Calculated properties

[DFT-r2SCAN] Cu2Au4Zn (#139): mean net atomic charge of Cu from Bader analysis = 0.35 e, mean net atomic charge of Au from Bader analysis = -0.34 e, mean net atomic charge of Zn from Bader analysis = 0.66 e